First-principles data

formula	symmetry	functional	result
Pd4 Sb4 Ti1 Zr2	#121	r²SCAN	rms displacement at 298 K (Zr, c) 0.071 Å; rms displacement at 298 K (Zr, perpendicular to c) 0.071 Å; rms displacement at 298 K (Ti, c) 0.076 Å; rms displacement at 298 K (Ti, perpendicular to c) 0.077 Å; rms displacement at 298 K (Pd, c) 0.079 Å; rms displacement at 298 K (Pd, perpendicular to c) 0.078 Å
Ca12 F1 K1 O26 S2 Si4	#166	r²SCAN	rms displacement at 298 K (K, c) 0.158 Å; rms displacement at 298 K (K, perpendicular to c) 0.150 Å; rms displacement at 298 K (Ca, c) 0.089 Å; rms displacement at 298 K (Ca, perpendicular to c) 0.077 Å; rms displacement at 298 K (Si, c) 0.074 Å; rms displacement at 298 K (Si, perpendicular to c) 0.063 Å
F1 In1 O3 Se1	#2	r²SCAN	rms displacement at 298 K (O, a) 0.137 Å; rms displacement at 298 K (O, b) 0.106 Å; rms displacement at 298 K (O, c) 0.110 Å; rms displacement at 298 K (F, a) 0.081 Å; rms displacement at 298 K (F, b) 0.154 Å; rms displacement at 298 K (F, c) 0.140 Å
Ag1 S1 Te1 Y1	#166	r²SCAN+rVV10	rms displacement at 298 K (S, c) 0.094 Å; rms displacement at 298 K (S, perpendicular to c) 0.100 Å
BaC₂O₄·2H₂O	#14	r²SCAN+rVV10	rms displacement at 298 K (C, a) 0.115 Å; rms displacement at 298 K (C, b) 0.101 Å; rms displacement at 298 K (C, c) 0.109 Å; rms displacement at 298 K (O, a) 0.132 Å; rms displacement at 298 K (O, b) 0.123 Å; rms displacement at 298 K (O, c) 0.144 Å
B1 Cu1 S1 Se1	#9	r²SCAN	rms displacement at 298 K (Se, a) 0.069 Å; rms displacement at 298 K (Se, b) 0.070 Å; rms displacement at 298 K (Se, c) 0.076 Å; rms displacement at 298 K (S, a) 0.071 Å; rms displacement at 298 K (S, b) 0.071 Å; rms displacement at 298 K (S, c) 0.068 Å
Be1 La3 S7 Sb1	#173	r²SCAN	rms displacement at 298 K (S, c) 0.110 Å; rms displacement at 298 K (S, perpendicular to c) 0.105 Å
Ge1 Sb1 Te3	#148	r²SCAN+rVV10	rms displacement at 298 K (Ge, c) 0.152 Å; rms displacement at 298 K (Ge, perpendicular to c) 0.121 Å; rms displacement at 298 K (Sb, c) 0.175 Å; rms displacement at 298 K (Sb, perpendicular to c) 0.128 Å; rms displacement at 298 K (Te, c) 0.154 Å; rms displacement at 298 K (Te, perpendicular to c) 0.130 Å
BaMg2F6	P4/mmm	r²SCAN	rms displacement at 298 K (Ba, c) 0.092 Å; rms displacement at 298 K (Ba, perpendicular to c) 0.079 Å; rms displacement at 298 K (Mg, c) 0.098 Å; rms displacement at 298 K (Mg, perpendicular to c) 0.083 Å; rms displacement at 298 K (F, c) 0.113 Å; rms displacement at 298 K (F, perpendicular to c) 0.110 Å
BaCa4Cu2N4	P4/ncc	r²SCAN	rms displacement at 298 K (N, c) 0.081 Å; rms displacement at 298 K (N, perpendicular to c) 0.100 Å
As1 Cr1 O6 V1	#102	r²SCAN+U	rms displacement at 298 K (Cr, c) 0.048 Å; rms displacement at 298 K (Cr, perpendicular to c) 0.051 Å; rms displacement at 298 K (V, c) 0.049 Å; rms displacement at 298 K (V, perpendicular to c) 0.056 Å; rms displacement at 298 K (As, c) 0.047 Å; rms displacement at 298 K (As, perpendicular to c) 0.050 Å
Au1 N1 Sr2	#63	r²SCAN	rms displacement at 298 K (Sr, a) 0.095 Å; rms displacement at 298 K (Sr, b) 0.095 Å; rms displacement at 298 K (Sr, c) 0.101 Å; rms displacement at 298 K (Au, a) 0.194 Å; rms displacement at 298 K (Au, b) 0.113 Å; rms displacement at 298 K (Au, c) 0.132 Å
Ag4 Ni3 O10 Sb2	#12	r²SCAN+U	rms displacement at 298 K (Sb, a) 0.062 Å; rms displacement at 298 K (Sb, b) 0.061 Å; rms displacement at 298 K (Sb, c) 0.087 Å; rms displacement at 298 K (O, a) 0.079 Å; rms displacement at 298 K (O, b) 0.080 Å; rms displacement at 298 K (O, c) 0.094 Å
Mg1 O6 Rh2 Sn1	#146	r²SCAN	rms displacement at 298 K (O, c) 0.069 Å; rms displacement at 298 K (O, perpendicular to c) 0.065 Å
Ba3 In2 Mo1 O9	#71	r²SCAN	rms displacement at 298 K (Mo, a) 0.056 Å; rms displacement at 298 K (Mo, b) 0.056 Å; rms displacement at 298 K (Mo, c) 0.056 Å; rms displacement at 298 K (O, a) 0.107 Å; rms displacement at 298 K (O, b) 0.105 Å; rms displacement at 298 K (O, c) 0.105 Å
LiBaBO3	P21/c	r²SCAN	rms displacement at 298 K (Li, a) 0.115 Å; rms displacement at 298 K (Li, b) 0.102 Å; rms displacement at 298 K (Li, c) 0.111 Å; rms displacement at 298 K (Ba, a) 0.090 Å; rms displacement at 298 K (Ba, b) 0.084 Å; rms displacement at 298 K (Ba, c) 0.090 Å